Simulation summary

At the r²SCAN level, BiSc2RuO8 [Cmmm] shows an energy above hull of 37 meV/atom, a cohesive energy of 5.45 eV/atom, a density of 6.01 g/cm³ and a formation energy with spin-orbit coupling of -2.130 eV/atom.

According to r2SCAN+rVV10, C9H9CrNO7 [Cc] has an energy above hull of 318 meV/atom, a cohesive energy of 4.95 eV/atom and a density of 1.70 g/cm³.

According to r²SCAN, Be2SeS [I-42d, #122] has an energy above hull of 10 meV/atom, a cohesive energy of 4.34 eV/atom and a density of 3.40 g/cm³.

As measured, YOF (phase not stated) has a density of 5.18 g/cm³. At the r²SCAN level, yttrium oxide fluoride (YOF) [Pnma, #62] shows an energy above hull of 13 meV/atom, a cohesive energy of 6.81 eV/atom and a density of 5.26 g/cm³.

According to r²SCAN, TlAgO(SeO4) [C2/c] has an energy above hull of 9 meV/atom, a cohesive energy of 3.35 eV/atom, a density of 6.63 g/cm³ and a formation energy with spin-orbit coupling of -0.627 eV/atom.

At the r2SCAN+rVV10 level, C16H20AuN4NaO4S6 [P-1, #2] shows an energy above hull of 215 meV/atom, a cohesive energy of 4.52 eV/atom, a density of 2.15 g/cm³ and a formation energy with spin-orbit coupling of -0.212 eV/atom.

Experiment gives KFeMo2O8 (P-3c1) a density of 3.48 g/cm³ (X-ray density). According to r2SCAN+U, KFeMo2O8 [P-3m1] has an energy above hull of 0.0 meV/atom and a density of 3.48 g/cm³.

According to r2SCAN+rVV10, LaNaCl4 [C2/c, #15] has an energy above hull of 26 meV/atom, a cohesive energy of 4.37 eV/atom and a density of 3.25 g/cm³.